{"formula": "C7H11NO7", "sg": "P21, No. 4", "xc": "r2SCAN+rVV10", "Bader volume averaged over C sites [Å3]": 7.1, "Bader volume averaged over H sites [Å3]": 3.8, "Bader volume averaged over O sites [Å3]": 16.0, "Bader volume averaged over N sites [Å3]": 12.2}
{"formula": "Sc-Ni-Cu compound Sc2Ni2Cu", "sg": "C2/c, No. 15", "xc": "r²SCAN", "Bader volume averaged over Sc sites [Å3]": 11.3, "Bader volume averaged over Ni sites [Å3]": 17.9, "Bader volume averaged over Cu sites [Å3]": 17.6}
{"formula": "Mg-Ga-Sn compound Mg2GaSn3", "sg": "P4/mmm, No. 123", "xc": "r²SCAN", "Bader volume averaged over Mg sites [Å3]": 7.9, "Bader volume averaged over Ga sites [Å3]": 21.4, "Bader volume averaged over Sn sites [Å3]": 34.4}
{"formula": "V-Cr-Ir compound V8Cr2Ir", "sg": "C2/m, No. 12", "xc": "r²SCAN", "Bader volume averaged over V sites [Å3]": 11.5, "Bader volume averaged over Cr sites [Å3]": 13.7, "Bader volume averaged over Ir sites [Å3]": 22.0}
{"formula": "silver palladium chloride (Ag3PdCl8)", "sg": "R-3m, No. 166", "xc": "r2SCAN+rVV10", "Bader volume averaged over Ag sites [Å3]": 19.1, "Bader volume averaged over Pd sites [Å3]": 12.6, "Bader volume averaged over Cl sites [Å3]": 26.6}
{"formula": "Mg-Rh-Ga compound MgRh2Ga5", "sg": "Immm, No. 71", "xc": "r²SCAN", "Bader volume averaged over Mg sites [Å3]": 6.6, "Bader volume averaged over Rh sites [Å3]": 21.5, "Bader volume averaged over Ga sites [Å3]": 15.5}
{"formula": "Sr-Ir-In compound Sr2Ir7In12", "sg": "P-6, No. 174", "xc": "r²SCAN", "Bader volume averaged over Sr sites [Å3]": 19.2, "Bader volume averaged over Ir sites [Å3]": 25.9, "Bader volume averaged over In sites [Å3]": 18.6}
{"formula": "rhodium arsenide (RhAs4)", "sg": "P21/c, No. 14", "xc": "r²SCAN", "Bader volume averaged over Rh sites [Å3]": 17.4, "Bader volume averaged over As sites [Å3]": 19.5}
{"formula": "thallium bismuth zirconium telluride (Tl3Bi3ZrTe8)", "sg": "R-3m, No. 166", "xc": "r2SCAN+rVV10", "Bader volume averaged over Tl sites [Å3]": 31.5, "Bader volume averaged over Bi sites [Å3]": 26.6, "Bader volume averaged over Zr sites [Å3]": 15.8, "Bader volume averaged over Te sites [Å3]": 42.2}
{"formula": "TmBi2O4I", "sg": "P4/mmm", "xc": "r²SCAN", "Bader volume averaged over Tm sites [Å3]": 12.1, "Bader volume averaged over Bi sites [Å3]": 20.3, "Bader volume averaged over O sites [Å3]": 13.2, "Bader volume averaged over I sites [Å3]": 39.7}
{"formula": "Nb3BAs", "sg": "Cmcm, No. 63", "xc": "r²SCAN", "Bader volume averaged over Nb sites [Å3]": 14.7, "Bader volume averaged over B sites [Å3]": 12.1, "Bader volume averaged over As sites [Å3]": 19.8}
{"formula": "zirconium iron cobalt silicide (ZrFeCoSi2)", "sg": "I-4m2, No. 119", "xc": "r²SCAN", "Bader volume averaged over Zr sites [Å3]": 13.5, "Bader volume averaged over Fe sites [Å3]": 13.0, "Bader volume averaged over Co sites [Å3]": 13.2, "Bader volume averaged over Si sites [Å3]": 13.7}
{"formula": "Bi3AsTe3", "sg": "P21/m, No. 11", "xc": "r2SCAN+rVV10", "Bader volume averaged over Bi sites [Å3]": 27.0, "Bader volume averaged over As sites [Å3]": 28.5, "Bader volume averaged over Te sites [Å3]": 41.5}
{"formula": "cobalt vanadium sulfide (CoV4S8)", "sg": "P63/mmc, No. 194", "xc": "r²SCAN", "Bader volume averaged over Co sites [Å3]": 10.1, "Bader volume averaged over V sites [Å3]": 9.1, "Bader volume averaged over S sites [Å3]": 20.5}
{"formula": "Ni-Pd-Cu compound Ni3Pd2Cu", "sg": "C2/m, No. 12", "xc": "r²SCAN", "Bader volume averaged over Ni sites [Å3]": 10.8, "Bader volume averaged over Pd sites [Å3]": 15.1, "Bader volume averaged over Cu sites [Å3]": 11.1}
{"formula": "rubidium sodium iridium oxide (Rb3NaIrO6)", "sg": "R-3c, No. 167", "xc": "r²SCAN", "Bader volume averaged over Rb sites [Å3]": 25.4, "Bader volume averaged over Na sites [Å3]": 9.0, "Bader volume averaged over Ir sites [Å3]": 9.5, "Bader volume averaged over O sites [Å3]": 16.1}
{"formula": "strontium magnesium zinc germanide (SrMg2Zn2Ge2)", "sg": "R-3m, No. 166", "xc": "r²SCAN", "Bader volume averaged over Sr sites [Å3]": 21.0, "Bader volume averaged over Mg sites [Å3]": 6.3, "Bader volume averaged over Zn sites [Å3]": 21.3, "Bader volume averaged over Ge sites [Å3]": 34.2}
{"formula": "Ti4NiN2", "sg": "Cmcm", "xc": "r²SCAN", "Bader volume averaged over Ti sites [Å3]": 9.9, "Bader volume averaged over Ni sites [Å3]": 19.6, "Bader volume averaged over N sites [Å3]": 11.6}
{"formula": "sodium magnesium neptunium oxide (Na3Mg2NpO6)", "sg": "C2/m, No. 12", "xc": "r2SCAN+U", "Bader volume averaged over Na sites [Å3]": 7.9, "Bader volume averaged over Mg sites [Å3]": 4.8, "Bader volume averaged over Np sites [Å3]": 14.9, "Bader volume averaged over O sites [Å3]": 15.6}
{"formula": "ordered Mg0.5Cd0.5Te0.5Se0.5", "sg": "Cc, No. 9", "xc": "r2SCAN+rVV10", "Bader volume averaged over Mg sites [Å3]": 7.2, "Bader volume averaged over Cd sites [Å3]": 23.2, "Bader volume averaged over Te sites [Å3]": 49.9, "Bader volume averaged over Se sites [Å3]": 41.2}
{"formula": "Li4CrPo3O12", "sg": "P2, No. 3", "xc": "r²SCAN", "Bader volume averaged over Li sites [Å3]": 3.3, "Bader volume averaged over Cr sites [Å3]": 6.8, "Bader volume averaged over Po sites [Å3]": 13.5, "Bader volume averaged over O sites [Å3]": 14.7}
{"formula": "Hf(HPO3)2", "sg": "P-3, No. 147", "xc": "r2SCAN+rVV10", "Bader volume averaged over Hf sites [Å3]": 9.8, "Bader volume averaged over H sites [Å3]": 9.0, "Bader volume averaged over P sites [Å3]": 3.6, "Bader volume averaged over O sites [Å3]": 16.5}
{"formula": "Th2Al2Se", "sg": "R-3m", "xc": "r2SCAN+rVV10", "Bader volume averaged over Th sites [Å3]": 25.8, "Bader volume averaged over Al sites [Å3]": 17.2, "Bader volume averaged over Se sites [Å3]": 29.9}
{"formula": "La6BiP2S3", "sg": "C2/m, No. 12", "xc": "r2SCAN+rVV10", "Bader volume averaged over La sites [Å3]": 23.0, "Bader volume averaged over Bi sites [Å3]": 40.8, "Bader volume averaged over P sites [Å3]": 32.7, "Bader volume averaged over S sites [Å3]": 29.9}